DFT results

compound & symmetry & system & observed & functional & result \\
\hline
ZnTe & Pmmn & (010) surface, 13.2 Å film & ZnTe (phase not stated): surface ionisation energy 5.76 eV (photothreshold) & DFT (r2SCAN) & surface ionization energy 5.29 eV \\
Ti$_2$VIr$_2$CoAl$_2$ & P$\bar{4}$m2 & $\mathrm{Ge_{Al}}$, 1/8 substitution & - & PBEsol+DMFT & largest lasting moment of a d shell in the paramagnet 2.344 μB; largest instantaneous moment of a d shell 2.766 μB \\